First-principles data

1. AlBe$_8$Mo$_3$ (space group R3m): DFT-r2SCAN shear modulus 126 GPa, modulus of elasticity in tension 307 GPa
2. LiAlSi2O6 (space group C2/c): DFT-PBE shear modulus 74 GPa, modulus of elasticity in tension 187 GPa; vs experimental value: shear modulus = 72 GPa (spodumene, single crystal, 298 K, isotropic aggregate value); LiAlSi2O6 (keatite type, P41212): Young's modulus = 118 GPa (ceramic)
3. B2ErNi2 (space group C2/c, No. 15), NM calculation: DFT-PBE shear modulus 68 GPa, modulus of elasticity in tension 180 GPa
4. Au$_2$Ta (space group Immm): DFT-r2SCAN shear modulus 68 GPa, modulus of elasticity in tension 184 GPa
5. MnCuZn2Sb2 (space group P-4m2): DFT-r2SCAN shear modulus 36 GPa, modulus of elasticity in tension 92 GPa
6. SnHgBa (space group P6$_3$/mmc): r2SCAN+rVV10 shear modulus 26 GPa, modulus of elasticity in tension 65 GPa
7. YZr2B5H (space group R-3m): DFT-r2SCAN shear modulus 176 GPa, modulus of elasticity in tension 402 GPa
8. Al$_2$Ca$_3$As$_4$ (space group C2/c): DFT-r2SCAN shear modulus 34 GPa, modulus of elasticity in tension 85 GPa
9. Mn$_3$LiC (space group Pm$\bar{3}$m): DFT-r2SCAN shear modulus 64 GPa, modulus of elasticity in tension 154 GPa
10. ZnCoGe (space group Pnma): DFT-r2SCAN shear modulus 39 GPa, modulus of elasticity in tension 107 GPa
11. ordered Ba$_{0.5}$Ca$_{0.5}$Cu$_4$ (space group P6/mmm): DFT-r2SCAN shear modulus 21.5 GPa, modulus of elasticity in tension 56.9 GPa
12. MgB2C2 (space group Pmma): DFT-r2SCAN shear modulus 122 GPa, modulus of elasticity in tension 296 GPa
13. CrSi2B2 (space group Pnnm): DFT-PBE shear modulus 111 GPa, modulus of elasticity in tension 277 GPa
14. CuNpPO (space group P4/nmm): DFT-r2SCAN shear modulus 68.9 GPa
15. CdAg$_2$Zr (space group Fm$\bar{3}$m): DFT-r2SCAN shear modulus 35 GPa, modulus of elasticity in tension 95 GPa
16. MnTiP (space group P$\bar{6}$2m): DFT-r2SCAN shear modulus 112.9 GPa, modulus of elasticity in tension 263 GPa
17. TaI2Br3 (space group C2/m): r2SCAN+rVV10 shear modulus 6 GPa, modulus of elasticity in tension 16 GPa
18. V2Be3Si (space group R-3m): DFT-r2SCAN shear modulus 183.5 GPa, modulus of elasticity in tension 414 GPa
19. LaEuIr4 (space group F-43m): DFT-r2SCAN shear modulus 55 GPa, modulus of elasticity in tension 149 GPa
20. NbReO$_{10}$P$_2$ (space group P$\bar{1}$): DFT-r2SCAN shear modulus 57 GPa, modulus of elasticity in tension 138 GPa
21. HgTl$_2$O$_2$ (space group C2/m): r2SCAN+rVV10 shear modulus 10 GPa, modulus of elasticity in tension 27 GPa
22. Be$_4$BN (space group P4/mmm): DFT-r2SCAN shear modulus 110.4 GPa, modulus of elasticity in tension 273 GPa
23. Zn$_2$IrMg (space group Fm$\bar{3}$m): DFT-r2SCAN shear modulus 37 GPa, modulus of elasticity in tension 102 GPa
24. plattnerite (lead dioxide): DFT-r2SCAN shear modulus 49 GPa
25. lithium magnesium germanate (space group Imma): DFT-r2SCAN shear modulus 92.7 GPa, modulus of elasticity in tension 226 GPa
26. Cu3BO3 (space group R-3c): DFT-r2SCAN shear modulus 26 GPa, modulus of elasticity in tension 70 GPa
27. TiCoLa$_2$O$_6$ (space group C2/m): r2SCAN+U shear modulus 64 GPa, modulus of elasticity in tension 171 GPa
28. ordered Mg$_{0.25}$Zn$_{0.75}$Pt (space group P4/mmm): DFT-r2SCAN shear modulus 71 GPa, modulus of elasticity in tension 188 GPa
29. Hf2Co3BeSi4 (space group P-4m2): DFT-r2SCAN shear modulus 103.8 GPa, modulus of elasticity in tension 264 GPa
30. lithium iodide (space group C2/c): DFT-PBE shear modulus 2 GPa, modulus of elasticity in tension 6 GPa; vs experimental value: LiI (NaCl structure, Fm-3m): Young's modulus = 27.45 GPa (polycrystal, 298 K, Voigt-Reuss-Hill average of single-crystal constants, from single-crystal elastic constants); LiI (rock salt, Fm-3m): shear modulus = 10.89 GPa (single crystal, 295 K, Hill average of single-crystal constants, ultrasonic pulse)
31. Tc$_2$MoN$_2$ (space group R3m): DFT-r2SCAN shear modulus 204 GPa, modulus of elasticity in tension 513 GPa
32. β-HgS (space group F-43m): r2SCAN+rVV10 shear modulus 13 GPa, modulus of elasticity in tension 37 GPa